Calculations on Ba2Au7Zn [P-4m2] with r2SCAN yield a plasma frequency of 4.07 eV, a rms Fermi velocity of 6.91 ×10⁵ m/s, a resistivity times mean free path of 22.0 ×10⁻¹⁶ Ω m², a lowest plasma frequency of 3.15 eV, a highest plasma frequency of 4.46 eV and a resistivity times mean free path along best axis of 18.9 ×10⁻¹⁶ Ω m². With r2SCAN, we obtain for Sc2Zr5O13 (3-2-12) [R3] a surface energy of 1.07 J/m². Calculations on Cu2SiSe3 [Cc] (ε_biax = +2.25% in the (010) plane) with r2SCAN yield an energy relative to the unstrained cell of 7.983 meV/atom and a mean in-plane stress, positive in tension of 2.783 GPa. With r2SCAN+rVV10, we obtain for Ba2LaGaSe5 [P-1] an energy above hull of 8 meV/atom, a cohesive energy of 4.76 eV/atom and a density of 5.32 g/cm³. Calculations on LiSr2ReN4 [P21/m] with r2SCAN yield a mean phonon frequency (Li) of 392 cm-1, a mean phonon frequency (Sr) of 135 cm-1, a mean phonon frequency (Re) of 209 cm-1 and a mean phonon frequency (N) of 491 cm-1. With r2SCAN+rVV10, we obtain for BiSbTe3 [P21/m] an isochoric specific heat at 298 K of 0.172 J/(g K). Calculations on MnNi2 [I41/amd] with r2SCAN+rVV10 yield a density of states within about 0.4 eV of the Fermi level of 0.655 states/eV per atom, a spin polarisation near the Fermi level of -21.65 % and a largest spin moment on one atom of 3.624 μB. Calculations on La7Mo7O30 [R-3] with HSE06 yield a sizes of the largest moments within atomic spheres (Mo) of 1.60 μB. With PBEsol, we obtain for Mo2CrN [P63/mmc] a magnetic moment of 0.26 μB per atom. With r2SCAN with HSE06 band edges, we obtain for a Cl interstitial defect in B-Ta2O5 (remark: further charges may be stable) a transition level above valence band (+1/-1) of 2.72 eV and a transition level below conduction band (+1/-1) of 1.97 eV. Calculations on Ba2Co2PaO6 [R-3m] with HSE06 yield a calculated band gap of 3.17 eV. Calculations on K2PbSnBr6 [R3] with HSE06 yield a calculated least direct gap of 2.63 eV, a calculated band gap with spin-orbit coupling of 1.85 eV and a calculated least direct gap with spin-orbit coupling of 1.87 eV. Calculations on potassium bismuth sulfide (10-14) (R-3m) deposited on barium titanate (210) (P4mm) with r2SCAN+rVV10 yield a work of separation of 1.04 J/m², a shortest distance across of 2.47 Å and an interface dipole of -0.00652 eV. With PET-OMAD-S (machine-learned potential), we obtain for PbMgSSe [P-4m2] a volume of 30.1 Å³ per atom. Calculations on Hg2BiI [I-42d] with HSE06 with spin-orbit coupling yield a band gap by HSE06 with spin-orbit coupling of 0.00 eV and a topological band gap by HSE06 of 0.00 eV. Calculations on the (100) surface of LiVO(PO4) [Pnma] (ending in O over O2P, from the bulk band edges) with r2SCAN+U yield a surface electron affinity of 4.66 eV. Calculations on TiNb4BeZn2 [I4/mcm] (spin-orbit: if heavy) with r2SCAN with the coupling to phonons yield a Sommerfeld coefficient γ in r2SCAN, with any correction for spin-orbit coupling of 25.49 mJ/(mol K²). With r2SCAN+U, we obtain for Cr4SiSe8 [F-43m] a density of 5.05 g/cm³ and an energy above competing phases of 41 meV/atom. Calculations on K4Ti4OI12 [Cm] with r2SCAN+U+rVV10 yield a mean Bader basin volume (K) of 23.7 Å³, a mean Bader basin volume (Ti) of 11.5 Å³, a mean Bader basin volume (O) of 14.0 Å³ and a mean Bader basin volume (I) of 49.3 Å³. Calculations on CaCoO3 [P-1] with r2SCAN+U yield a bulk modulus of 82 GPa. With r2SCAN, we obtain for Hf5Ru6Al [Immm] a field gradient Vzz (Al) of -0.04 ×10²¹ V/m², a field gradient's asymmetry (Al) of 0.06, a quadrupole coupling size (Al) of 0.149 MHz and a highest NQR line (Al) of 0.045 MHz. With r2SCAN+rVV10 shifted to the HSE06 gap, we obtain for CsLiPuBr6 [P-31c] a refractive index at long wavelengths of 1.78, an electronic permittivity of 3.18, a refractive index at 589 nm of 1.88, a birefringence at long wavelengths of 0.058, a birefringence at 589 nm of 0.128 and an onset of direct absorption at 1 per μm of 2.28 eV. Calculations on Sr2Ni5Ge4 [C2/m] with r2SCAN yield a field gradient Vzz (Sr) of -2.22 ×10²¹ V/m², a field gradient's asymmetry (Sr) of 0.33, a quadrupole coupling size (Sr) of 16.3 MHz and a highest NQR line (Sr) of 2.70 MHz. With HSE06, we obtain for the (010) surface of SmCuS2 [P21/c] (ending in Sm over S, from the bulk band edges) (remark: 4f levels left out) a surface electron affinity of 1.80 eV.